First-principles data

ordered La₂Te₂.₇₅S₀.₂₅ [#5] by r²SCAN → volume of the unit cell (40 atoms) 1635 Å³
BaSrSeTe [#160] by r²SCAN → volume of the unit cell (hexagonal axes) 445.5 Å³, number of formula units Z 3